crystal	space group	system	theory	remark	result
trigonal Al₂Pd₂MgSc	No. 164	-	r2SCAN	-	imaginary part of the interband dielectric function at 3 eV 9.7; imaginary part of the interband dielectric function at 5 eV 5.8
trigonal V₃Te₃I	No. 156	(10-14) surface	r2SCAN+D4	may be polar	surface energy 0.6 J m-2
glassy SiBOxNy (Si:B = 77:23, O:N = 77:23)	-	-	r2SCAN+rVV10	a learned potential made the glass	harmonic lattice specific heat C_V at 500 K 1.01 J/(g K); harmonic lattice specific heat C_V at 600 K 1.09 J/(g K)
monoclinic Sn₅GaMg₆	No. 10	-	r2SCAN	-	Ga 4s electron count per atom (filled states) 1.7; centre of gravity of the occupied Ga 4s states with respect to the Fermi energy -5.66 eV; Ga 4p electron count per atom (filled states) 2.7; centre of gravity of the occupied Ga 4p states with respect to the Fermi energy -2.95 eV; Sn 5s electron count per atom (filled states) 1.7; centre of gravity of the occupied Sn 5s states with respect to the Fermi energy -7.21 eV
alpha-quartz SiO2	P3221	+4.5% shear strain between [1-100] and [0001]	r2SCAN	-	softest optical mode frequency at q = 0 (negative if unstable) 125.6 cm-1
rhombohedral NbHf₃S₈	No. 166	-	HSE06	-	max abs(m) in Nb atomic spheres 0.56 Bohr magnetons
YRuGa5	P4/mmm	-	vdW-DF3-opt2	-	V/N 18 Å³ per atom
orthorhombic CaSr₂S₃	No. 71	-	r2SCAN+rVV10	-	Sr phonon band center 128 cm-1; Ca phonon band center 172 cm-1; S phonon band center 208 cm-1